First-principles data

* Bi2SrO6 (P-31m, #162): r2SCAN ρ_calc 6.92 g cm⁻³, E_compound − E_competing phases 21 meV per atom, cohesive energy 4.09 eV per atom
* Ni2Ta (Fd-3m, #227), treated as non-magnetic: r2SCAN ρ_calc 13.09 g cm⁻³, cohesive energy 5.97 eV per atom, D(EF) 1.516 per eV per atom
* CaBaGeS4 (P21/m, #11): r²SCAN+rVV10 (remark: elastically unstable) ρ_calc 3.57 g cm⁻³
* BaPt12 (I4/mmm): r2SCAN ρ_calc 18.28 g cm⁻³, cohesive energy 5.54 eV per atom, D(EF) 1.168 per eV per atom
* PdMg6O8 (Fm-3m, #225): r2SCAN ρ_calc 4.24 g cm⁻³, cohesive energy 4.99 eV per atom
* Pt6NiFe (P4/mmm, #123): r2SCAN ρ_calc 18.43 g cm⁻³, E_compound − E_competing phases 17 meV per atom, cohesive energy 5.62 eV per atom, D(EF) 0.92 per eV per atom
* PbO (Fm-3m, #225): r2SCAN ρ_calc 10.44 g cm⁻³, mean distance to the closest neighbouring atom 2.608 Å, lattice parameter a 5.217 Å, average distance from the Pb site to its 6 nearest neighbors 2.608 Å [experiment: PbO (phase not stated): density 9.5 g/cm³ (293 K)]
* ZrCeSrBaO6 (P21, #4): r2SCAN ρ_calc 5.93 g cm⁻³, E_compound − E_competing phases 33 meV per atom, cohesive energy 6.54 eV per atom
* SrNi2V2O8 (I41cd): r²SCAN+U ρ_calc 4.67 g cm⁻³, E_compound − E_competing phases -8 meV per atom
* InAsTe3 (P21/m): vdW-DF-cx ρ_calc 6.54 g cm⁻³, E_compound − E_competing phases 8 meV per atom, D(EF) 0.13 per eV per atom
* CoMnSi (P-62m, #189): r2SCAN ρ_calc 6.55 g cm⁻³, E_compound − E_competing phases 24 meV per atom, cohesive energy 4.65 eV per atom, D(EF) 0.52 per eV per atom
* GeSbTe3 (R3m, #160): r²SCAN+rVV10 ρ_calc 6.37 g cm⁻³, E_compound − E_competing phases 44 meV per atom, cohesive energy 2.94 eV per atom, D(EF) 0.52 per eV per atom